How well do first-principles methods describe trigonal LiNbO3?

Lattice constant a
- calculated, HSE06+D3: 5.066 Å
- calculated, hybrid DFT (HSE06): 5.132 Å
- calculated, vdW-DF-cx: 5.147 Å
- calculated, DFT-PBE: 5.186 Å
- calculated, RPBE: 5.252 Å
- calculated, revPBE: 5.241 Å
- calculated, vdW-DF3-opt2: 5.139 Å
- calculated, DFT (LDA): 5.072 Å
- calculated, r²SCAN0: 5.106 Å
- calculated, BEEF-vdW: 5.188 Å
- calculated, DFT-PBEsol: 5.133 Å
- calculated, B3LYP: 5.173 Å
- calculated, PBE0: 5.132 Å
- calculated, DFT (r2SCAN): 5.137 Å
- measured: 5.147 Å (hexagonal axes)
- measured: 5.148 Å (297 K)
- measured: 5.15 Å (ferroelectric, single crystal, hexagonal axes)
- measured: 5.147 Å (stoichiometric)

Density
- calculated, DFT (LDA): 4.83 g/cm³
- calculated, DFT-PBEsol: 4.673 g/cm³
- calculated, hybrid DFT (HSE06): 4.66 g/cm³
- calculated, r²SCAN+D4: 4.68 g/cm³
- calculated, r²SCAN+rVV10: 4.7 g/cm³
- calculated, DFT (r2SCAN): 4.64 g/cm³
- calculated, PBE0: 4.67 g/cm³
- calculated, vdW-DF-cx: 4.63 g/cm³
- calculated, DFT-PBE: 4.517 g/cm³
- calculated, r²SCANh: 4.68 g/cm³
- measured: 4.64 g/cm³ (trigonal 3m, single crystal)
- measured: 4.628 g/cm³ (ilmenite, single crystal)

Electronic dielectric constant
- calculated, r²SCAN, on the r²SCAN+D4 structure: 4.92
- calculated, hybrid DFT (HSE06): 4.53
- calculated, r²SCAN0: 4.31
- calculated, r²SCANh: 4.63
- calculated, DFT-PBE: 5.27
- calculated, r²SCAN with independent particles and r²SCAN's gap, on the r²SCAN structure: 5.2
- calculated, DFT (r2SCAN): 4.9
- calculated, DFT-PBEsol: 5.482
- calculated, revPBE: 5.09
- calculated, DFT (LDA): 5.56
- calculated, r²SCAN+D3(BJ): 4.902
- calculated, HSE06+D3: 4.6
- calculated, PBE0: 4.48
- calculated, HSE06, on the structure from r²SCAN: 4.57
- measured: 4.5 (single crystal, at 1060 nm, square of refractive index at 1.06 um)

Young's modulus
- calculated, RPBE: 109 GPa
- calculated, DFT (LDA): 188 GPa
- calculated, AM05: 153 GPa
- calculated, revPBE+D3: 160 GPa
- calculated, DFT (r2SCAN): 169 GPa
- calculated, hybrid DFT (HSE06): 165 GPa
- calculated, DFT-PBE: 140.5 GPa
- calculated, PW91: 110.5 GPa
- calculated, PET-OMat-S (machine-learned potential): 140.2 GPa
- calculated, PBE0: 166 GPa
- calculated, DFT-PBEsol: 168.8 GPa
- calculated, WC: 167 GPa
- calculated, vdW-DF-cx: 154.1 GPa
- calculated, B3LYP: 157 GPa
- measured: 170 GPa

Debye temperature
- calculated, MACE-MPA-0 (machine-learned potential): 465.8 K
- calculated, vdW-DF: 493.8 K
- calculated, vdW-DF-cx: 545.5 K
- calculated, SevenNet-0+D3(BJ) (machine-learned potential): 500.3 K
- calculated, DFT-PBEsol: 572.4 K
- calculated, DFT (LDA): 608.2 K
- calculated, CHGNet 0.3.0 (machine-learned potential): 465.8 K
- calculated, DFT-PBE: 526.8 K
- calculated, PW91: 458.9 K
- calculated, AM05: 555.6 K
- calculated, PET-OMAD-S (machine-learned potential): 576.6 K
- calculated, PET-OMat-S (machine-learned potential): 523.2 K
- calculated, DFT (r2SCAN): 573 K
- calculated, WC: 570.5 K
- measured: 583 K (4 to 10 K, calorimetric, niobium-rich crystal, heat capacity)
- measured: 571 K (single crystal, from elastic constants, niobium-rich crystal, from measured elastic constants)
- measured: 503 K (diffraction, niobium-rich crystal, X-ray Debye-Waller factor)

Heat capacity at 300 K
- calculated, PET-OMAD-S (machine-learned potential): 97.05 J/(K mol LiNbO3)
- calculated, r²SCAN, quasi-harmonic to first order, at constant pressure, with the electrons' part, if any: 96.5 J/(K mol LiNbO3)
- calculated, DFT (r2SCAN): 96.5 J/(K mol LiNbO3)
- calculated, r²SCAN+rVV10, quasi-harmonic to first order, at constant pressure, with the electrons' part, if any: 96 J/(K mol LiNbO3)
- calculated, DFT-PBEsol: 96.6 J/(K mol LiNbO3)
- measured: 93 J/(mol K) (heat capacity, single crystal, congruent composition)
- measured: 94.5 J/(mol K) (heat capacity, 300 K)
- measured: 96 J/(mol K) (heat capacity, single crystal, 298 K, near-stoichiometric composition)